Computed values

- AgAsSeO6 (P312, trigonal): DFT-r2SCAN vibrational entropy S_vib at T = 50 K 18.0 J/(mol K), vibrational entropy S_vib at T = 100 K 47.7 J/(mol K), vibrational entropy S_vib at T = 200 K 108.9 J/(mol K), vibrational entropy S_vib at T = 298 K 164.7 J/(mol K), vibrational entropy S_vib at T = 600 K 294.3 J/(mol K), vibrational entropy S_vib at T = 1000 K 402.3 J/(mol K)